diboron trioxide-I
functional: r²SCAN+rVV10
shear modulus G: 58 GPa
Young's modulus: 131 GPa
experiment: B2O3 (amorphous): shear modulus 6.4 GPa (solid-like (unrelaxed) modulus of the glass); B2O3 (amorphous, glass): Young's modulus 17.4 GPa (ultrasonic)

Ni₃Se₂Te₂V (space group No. 35)
functional: r²SCAN
shear modulus G: 21.7 GPa
Young's modulus: 55.3 GPa
Poisson ratio (ν): 0.28
ρ_calc: 6.15 g cm⁻³
bulk modulus: 40.0 GPa
A^U: 0.18

Al₃Cu₂Ru (space group No. 123)
functional: r²SCAN
shear modulus G: 91.9 GPa
Young's modulus: 231 GPa
Poisson ratio (ν): 0.26
ρ_calc: 6.54 g cm⁻³
bulk modulus: 159 GPa
A^U: 0.37

BMg (space group No. 166)
functional: r²SCAN+rVV10
shear modulus G: 66 GPa
Young's modulus: 162 GPa

C6H18N2O6S2Zn (space group C2/c)
functional: r²SCAN+rVV10
shear modulus G: 8.2 GPa
Young's modulus: 21.7 GPa
Poisson ratio (ν): 0.32
ρ_calc: 1.75 g cm⁻³
bulk modulus: 16.4 GPa
A^U: 2.3

Sc2Pd5Au5 (space group C2/m)
functional: r²SCAN
shear modulus G: 46.7 GPa
Young's modulus: 127 GPa
Poisson ratio (ν): 0.36
ρ_calc: 13.5 g cm⁻³
bulk modulus: 154 GPa
A^U: 0.72

Ag₂CuO₇P₂ (space group No. 15)
functional: r²SCAN
shear modulus G: 13.0 GPa
Young's modulus: 36.3 GPa
Poisson ratio (ν): 0.39
ρ_calc: 4.67 g cm⁻³
bulk modulus: 45.2 GPa
A^U: 3.9

MoF3 (space group Pm-3m)
functional: r²SCAN+U
shear modulus G: 37 GPa
Young's modulus: 100 GPa

CrGaO₃ (space group No. 155)
functional: r²SCAN
shear modulus G: 115 GPa
Young's modulus: 298 GPa

Ir₄La₈Sr (space group No. 12)
functional: r²SCAN
shear modulus G: 12.5 GPa
Young's modulus: 33.4 GPa
Poisson ratio (ν): 0.34
ρ_calc: 7.00 g cm⁻³
bulk modulus: 32.2 GPa
A^U: 1.3

Cu₂MnPd (space group No. 123)
functional: r²SCAN
shear modulus G: 65.4 GPa
Young's modulus: 171 GPa
Poisson ratio (ν): 0.31
ρ_calc: 9.06 g cm⁻³
bulk modulus: 150 GPa
A^U: 0.91

N₃O₂Zr₈ (space group No. 12)
functional: r²SCAN
shear modulus G: 63 GPa
Young's modulus: 169 GPa